Simulation summary

crystal  space group  theory  result
orthorhombic Ru6ZrSi5  Cmmm, #65  HSE06  volume of the conventional unit cell (Z = 2) 311.1 Å³
tetragonal ytterbium vanadate  I4_1/amd, #141  HSEsol  cell volume V (Z = 4) 301.7 Å³
Ti3C2Si  P63/mmc  CHGNet 0.3.0 (machine-learned potential)  conventional cell volume (12 atoms) 144.4 Å³
monoclinic AgTe2S  Cm, #8  r2SCAN  unit cell volume 214.7 Å³; number of formula units Z 2
hexagonal Sr3BP3  P6_3/m, #176  r2SCAN  unit cell volume (14 atoms) 382.2 Å³
orthorhombic PdY  Cmcm, #63  rev-vdW-DF2  unit-cell volume 175.9 Å³; number of atoms in the cell 8
tetragonal MnAgCuCa2O2S2  I-4m2, #119  PBEsol  unit cell volume (Z = 2) 265.7 Å³; volume per atom 14.76 Å³
purple plague (gold dialuminide)  Fm-3m, #225  optB88-vdW  cell volume V (Z = 4) 222.0 Å³; volume per atom 18.50 Å³
orthorhombic Mg3PAs  Pmm2, #25  r²SCAN+D3(BJ)  unit cell volume (Z = 1) 111.6 Å³; volume per atom 22.31 Å³
tetragonal Al3CoRh2  P4/mmm, #123  MS0  cell volume (6 atoms) 75.57 Å³; volume per atom 12.60 Å³
orthorhombic Sr2OI2  Ibam, #72  SCAN+rVV10  volume of the unit cell 629.8 Å³; number of formula units Z 4
PbZnTe2  P3m1  PBEsol  unit cell volume 331.6 Å³; number of formula units Z 3